DFT results

| Formula | Symmetry | System | Functional | Result |
|---|---|---|---|---|
| Hg2PI2 | P-1, triclinic | - | r²SCAN+D3(BJ) | lowest zone-centre optic mode frequency (negative when imaginary) 27.93 cm-1 |
| Ag4O3 | I41/amd | on the lattice of Cu4O3 | PBEsol | lowest zone-centre optic mode frequency (negative when imaginary) -172.1 cm-1 |
| ZnMgSr2 | P4/mmm, tetragonal | +3.38% shear strain between [100] and [001] | PBEsol+SOC | lowest zone-centre optic mode frequency (negative when imaginary) 78.67 cm-1 |
| Hg4SSe2Te | R3m, rhombohedral | - | Stillinger-Weber (force field) | lowest zone-centre optic mode frequency (negative when imaginary) 29.34 cm-1 |
| GaAuNb4C2 | P-6m2, hexagonal | - | PBEsol | lowest zone-centre optic mode frequency (negative when imaginary) 72.57 cm-1; basal-plane resistivity due to electron-phonon scattering at room temperature 17.05 micro-ohm cm; phonon contribution to the c-axis resistivity at room temperature 108.7 micro-ohm cm; total EPC strength λ 0.299; mean free path of electrons at room temperature 7.764 nm |
| PbCl4 | C2/c, monoclinic | at 1.5 GPa | rVV10 | lowest zone-centre optic mode frequency (negative when imaginary) 35.42 cm-1 |
| SnSr2O4 | Cmce, orthorhombic | -2% biaxial strain in the (100) plane | MACE-MPA-0+D3(BJ) (machine-learned potential) | lowest zone-centre optic mode frequency (negative when imaginary) -42.80 cm-1 |
| Zn2RhGd3 | P4/mmm, tetragonal | - | HSE06 | lowest zone-centre optic mode frequency (negative when imaginary) 44.94 cm-1 |